Simulation summary

Formula; Symmetry; Method; Orientation-averaged dn/dp [10⁻³ per GPa]; Largest stress-optical coefficient [per TPa]; Largest longitudinal-mode acousto-optic figure of merit [10⁻¹⁵ s³/kg]; Brillouin figure (n⁷p²/ρv)_max [10⁻⁹ m² s/kg]
monoclinic NbSe₈SrTiTl₅; P2₁; r²SCAN+rVV10; 115.79; 55.81; 608.32; 6149